{"compound": "Al1 F1 O2 Sr1", "space_group": "P2₁/m", "method": "r²SCAN", "enthalpy of formation [eV/atom]": -3.5}
{"compound": "La3AuGeSe7", "space_group": "P63", "system": "at 300 K", "method": "r2SCAN+rVV10", "wavenumber below which vibrational modes carry 50% of the heat current [cm-1]": 30, "wavenumber below which vibrational modes carry 90% of the heat current [cm-1]": 77}
{"compound": "InVO4", "space_group": "Cmcm", "method": "r²SCAN", "direction-averaged coefficient of linear thermal expansion (CLTE) at room temperature [ppm/K]": 4.8, "mean coefficient of linear thermal expansion from 300 to 1000 K [ppm/K]": 6.0, "fully quasi-harmonic thermal expansion coefficient at room temperature [ppm/K]": 4.9, "average Gruneisen parameter at room temperature": 0.51, "thermal pressure coefficient γV at room temperature [MPa/K]": 1.1, "zero-point lattice expansion ΔV/V [% of volume]": 0.62}
{"compound": "Ni2 O5 Zn1", "space_group": "Pmmn", "method": "r2SCAN+U+rVV10", "remark": "has imaginary modes", "wavenumber of the most imaginary phonon mode [cm-1]": -334}
{"compound": "Mo3 Se8 V1", "space_group": "P6̄m2", "method": "r2SCAN+rVV10", "G [GPa]": 27.5, "Young's modulus (Y) [GPa]": 69.1, "Poisson's ratio": 0.26, "density ρ [g/cc]": 6.50, "bulk modulus [GPa]": 35.0}
{"compound": "Hf2 O6 Ti1", "space_group": "P4₂/mnm", "method": "r²SCAN", "Hf-site Vzz [×10²¹ V/m²]": 15.5, "(Vxx − Vyy)/Vzz at the Hf site": 0.75, "magnitude of e²qQ/h at the Hf site [MHz]": 1260, "Hf NQR frequency ν_NQR (highest line) [MHz]": 254, "Ti-site Vzz [×10²¹ V/m²]": -1.95, "(Vxx − Vyy)/Vzz at the Ti site": 0.45}
{"compound": "Ag2 Al1 Ge3 Sn3", "space_group": "P3̄m1", "method": "r²SCAN", "density ρ [g/cc]": 6.04, "E_compound − E_competing phases [meV atom⁻¹]": 58, "crystal binding energy relative to isolated atoms [eV/atom]": 3.38, "total DOS at the Fermi energy [per eV per atom]": 0.13}
{"compound": "Cl2 Cs1 F1", "space_group": "P4/mmm", "method": "r2SCAN+rVV10", "me* (∥ ab) [m0]": 5.4, "me*[001] [m0]": 0.20}
{"compound": "Zn3Al2S6", "space_group": "R3", "system": "electrons", "method": "r2SCAN with spin–orbit coupling", "thermoelectric power at room temperature and a carrier density of 1e+18 cm⁻³ [μV/K]": -314, "thermoelectric power at room temperature and a carrier density of 1e+19 cm⁻³ [μV/K]": -137, "thermoelectric power at room temperature and a carrier density of 1e+20 cm⁻³ [μV/K]": -40}
{"compound": "T-yttrium tantalate", "system": "Y_Ta", "method": "r2SCAN with HSE06 band edges", "remark": "further charges may be stable", "emission linewidth at room temperature for electron capture by the -1 charge state [eV]": 0.73}
{"compound": "Se5 Ta2", "space_group": "C2/c", "method": "r²SCAN", "enthalpy of formation [eV/atom]": -0.7}
{"compound": "sodalite-type Li₄Ga₃Si₃O₁₂Cl", "system": "calculated at 600 K", "method": "r²SCAN", "κL [W/m·K]": 3.7, "isotopically pure lattice thermal conductivity [W/m·K]": 3.7, "κL at 100 nm grain size [W/m·K]": 2.6, "lattice heat diffusivity [mm²/s]": 1.3, "ρc_v [MJ/(m³ K)]": 2.76, "mode-heat-capacity-weighted average anharmonic linewidth as a percentage of frequency": 4.2}
{"compound": "O9 Ti2 V4", "space_group": "P3̄c1", "method": "r2SCAN+U", "average on-site force constant of Ti [N/m]": 306, "average on-site force constant of V [N/m]": 274, "average on-site force constant of O [N/m]": 202}
{"compound": "Br8 Fe1 K3 Rb3", "space_group": "C2/m", "method": "r2SCAN+U+rVV10", "VB effective density of states at room temperature [per cm³]": 4.2e+20, "E(VB) − E(VB−1) in the spin channel of the valence-band maximum [eV]": 0.71, "ΔE to VB top of opposite spin [eV]": 0.41}
{"compound": "Ni2 Sn2 Zn3", "space_group": "P6₃/mmc", "method": "r²SCAN", "hyperbolic spectral bandwidth Δ(ħω) [eV]": 0.00, "mean imaginary dielectric constant ε₂ due to interband transitions at wavelengths of 800 to 2500 nm": 24}
{"compound": "perovskite SrBiO₃", "method": "HSE", "calculated E_gap [eV]": 1.2}